Within HSE06, a Ba vacancy defect (Vac_Ba) in BaAg₂SnSe₄ in I222 is found to have a transition level ε(0/-) measured from the VBM of 0.03 eV, a transition level ε(0/-) measured down from the CBM of 0.83 eV, a transition level ε(-/2-) measured from the VBM of 0.13 eV and a transition level ε(-/2-) measured down from the CBM of 0.74 eV. A Sc-on-vanadium antisite (Sc_V) in scheelite-type ScVO₄ was studied in HSE06, where its transition level ε(0/2-) measured from the VBM equals 1.49 eV and its transition level ε(0/2-) measured down from the CBM equals 2.49 eV. Within HSE06, a native O interstitial (Oᵢ) in PoO₂ in Fm3̄m (remark: further charges may be stable) is found to have a transition level ε(4+/2+) measured from the VBM of 0.66 eV, a transition level ε(4+/2+) measured down from the CBM of 1.92 eV, a transition level ε(2+/0) measured from the VBM of 0.69 eV, a transition level ε(2+/0) measured down from the CBM of 1.89 eV, a transition level ε(0/2-) measured from the VBM of 0.72 eV and a transition level ε(0/2-) measured down from the CBM of 1.86 eV. Substitutional N on the O site (N_O) in ZnMoTeO₆ in P2₁2₁2 (4c (0.24, 0.18, 0.21)) was studied in DD-RSH-CAM, where its transition level ε(3+/2+) measured from the VBM equals 1.91 eV, its transition level ε(3+/2+) measured down from the CBM equals 3.11 eV, its transition level ε(0/-) measured from the VBM equals 2.00 eV and its transition level ε(0/-) measured down from the CBM equals 3.02 eV. Substitutional F on the O site (F_O) in PbTiO₃ in C2/c (crystallographic site 8f, atomic coordinates (0.14, 0.22, 0.85)) was studied in r2SCAN with HSE06 band edges (remark: further charges may be stable), where its transition level ε(+/0) measured from the VBM equals 3.12 eV and its transition level ε(+/0) measured down from the CBM equals 0.74 eV. Within HSE06, N on O's site in Sr2CaO3 in P-3m1 (site 2d at 1/3 2/3 0.85) is found to have a transition level ε(2+/+) measured from the VBM of 1.11 eV, a transition level ε(2+/+) measured down from the CBM of 3.76 eV, a transition level ε(+/0) measured from the VBM of 1.14 eV, a transition level ε(+/0) measured down from the CBM of 3.73 eV, a transition level ε(0/-) measured from the VBM of 2.54 eV and a transition level ε(0/-) measured down from the CBM of 2.33 eV. A Ti interstitial (Tiᵢ) in non-crystalline O₇₁.₄₃Ta₂₈.₅₇ (site-averaged) was studied in HSE06 (remark: this method failed its lab check; a learned potential made the glass), where its transition level ε(4+/3+) measured from the VBM equals 2.97 eV, its transition level ε(4+/3+) measured down from the CBM equals 1.92 eV, its transition level ε(3+/2+) measured from the VBM equals 3.92 eV, its transition level ε(3+/2+) measured down from the CBM equals 0.97 eV, its transition level ε(2+/+) measured from the VBM equals 4.03 eV and its transition level ε(2+/+) measured down from the CBM equals 0.86 eV. Substitutional N on the O site (N_O) in Ag₂O₃ in Fdd2 (Wyckoff position 16b at (0.02, 0.33, 0.12)) was studied in r2SCAN with HSE06 band edges, where its transition level ε(+/0) measured from the VBM equals 0.74 eV, its transition level ε(+/0) measured down from the CBM equals 1.02 eV, its transition level ε(0/-) measured from the VBM equals 1.71 eV and its transition level ε(0/-) measured down from the CBM equals 0.04 eV. A native Ca interstitial (Caᵢ) in SrCa₂Se₃ in P3̄m1 was studied in HSE06, where its transition level ε(2+/+) measured from the VBM equals 2.78 eV, its transition level ε(2+/+) measured down from the CBM equals 0.19 eV, its transition level ε(+/0) measured from the VBM equals 2.92 eV and its transition level ε(+/0) measured down from the CBM equals 0.05 eV. Substitutional Cr on the Ba site (Cr_Ba) in tetragonal BaTiO₃ was studied in HSE06 (remark: further charges may be stable; By its imaginary polar vibration the perfect crystal would distort at 0 K, and these numbers are for the undistorted form), where its transition level ε(3+/+) measured from the VBM equals 1.03 eV, its transition level ε(3+/+) measured down from the CBM equals 2.32 eV, its transition level ε(+/0) measured from the VBM equals 2.22 eV and its transition level ε(+/0) measured down from the CBM equals 1.13 eV. Within r2SCAN with HSE06 band edges, S on F's site in α-YSF in P4/nmm (remark: further charges may be stable) is found to have a transition level ε(+/-) measured from the VBM of 0.97 eV and a transition level ε(+/-) measured down from the CBM of 1.31 eV. Substitutional Ga on the Ge site (Ga_Ge) in trirutile Li₂GeF₆ was studied in HSE06 (remark: further charges may be stable), where its transition level ε(0/-) measured from the VBM equals 1.32 eV and its transition level ε(0/-) measured down from the CBM equals 7.49 eV.